DFT results

When interstitial Sr in Sr3Al2P4 (C2/c) (in the growth that favours it most) is calculated with r2SCAN with HSE06 band edges, the formation energy (E$_F$ = E$_g$/2) is 2.77 eV.